Calculated properties

Ti2IrSi2 (#71); PBEsol; longitudinal sound speed in the polycrystalline material 6.400 km/s; transverse wave speed cT in a polycrystalline solid 3.540 km/s; θD from elastic constants 481.1 K